First-principles data

According to anisotropic Eliashberg theory in r2SCAN, tetragonal GeS$_4$Sc$_5$ [I4/m, No. 87] has a r2SCAN superconducting critical temperature from the anisotropic Eliashberg equations with any spin–orbit coupling (SOC) correction applied of 0.5 K.